Simulation summary

Within MACE-MPA-0 (machine-learned potential), Au$_2$SiS$_3$ in Cmc2$_1$ is found to have a unit cell volume of 567.2 Å³ and a number of formula units Z of 4. Nb$_2$Ir$_2$GeSi in Pm was studied in r²SCAN, where its unit cell volume equals 421.9 Å³, its number of formula units Z equals 4 and its volume per atom equals 17.58 Å³. Within PBEsol, BaPtGa in P2$_1$3 is found to have a unit cell volume (12 atoms) of 315.9 Å³. Sc$_3$Mn$_8$Al in P1 was studied in r²SCAN, where its unit cell volume equals 198.1 Å³ and its number of formula units Z equals 1. Within r²SCAN, Sc6B8NF in P21/m is found to have a unit cell volume of 337.0 Å³ and a number of atoms in the cell of 32. PtCuTe$_4$ in P2/m was studied in PBEsol, where its unit cell volume equals 141.6 Å³ and its number of atoms in the cell equals 6. Within PBE0, In$_4$GeSb$_2$Se in I-42m is found to have a unit cell volume of 515.5 Å³, a number of formula units Z of 2 and a volume per atom of 32.22 Å³. Within MACE-MPA-0 (machine-learned potential), Pb2TiReO6 in Fm-3m is found to have a unit cell volume (40 atoms) of 519.8 Å³ and a volume per atom of 12.99 Å³. Within r²SCAN, MgSnAsP in Pna2$_1$ is found to have a unit cell volume of 421.4 Å³ and a number of formula units Z of 4. Within r²SCAN, MgHfAu$_2$Si$_2$ in P-6m2 is found to have a unit cell volume (6 atoms) of 104.1 Å³ and a volume per atom of 17.34 Å³. Within PET-MAD-S 1.6 (machine-learned potential), Cs2Sn2Cl3Br3 in Amm2 is found to have a unit cell volume of 736.4 Å³, a number of formula units Z of 2 and a volume per atom of 36.82 Å³. Within MACE-MPA-0 (machine-learned potential), LaTi$_2$BiO$_6$ in R32 is found to have a unit cell volume (hexagonal axes, Z = 3) of 377.9 Å³. Al$_3$As$_2$Sb in P6$_3$mc was studied in LDA, where its unit cell volume (Z = 2) equals 295.8 Å³. HgCd$_6$S$_3$Se$_4$ in R3m was studied in r²SCAN, where its unit cell volume (hexagonal axes) equals 924.1 Å³ and its number of atoms in the cell equals 42. Within OFR2, YPd$_2$Al in P6$_3$/mmc is found to have a unit cell volume (Z = 2) of 146.8 Å³. Ti$_8$C$_3$N$_4$ in R-3m was studied in PBEsol, where its unit cell volume (hexagonal axes, Z = 3) equals 456.8 Å³.